Calculated properties

- Ba2Pd5Au12 [R-3m, rhombohedral], C interstitial (C_i): r²SCAN binding energy of a single interstitial C atom -2.65 eV, volume occupied by a single inserted C atom 12.1 Å3, change in total cell magnetisation on addition of one carbon atom 0.00 μ_B
- Ta2NbC2 [C2/c], interstitial C: r²SCAN binding energy of a single interstitial C atom 1.41 eV, volume occupied by a single inserted C atom 2.8 Å3, change in total cell magnetisation on addition of one carbon atom 0.00 μ_B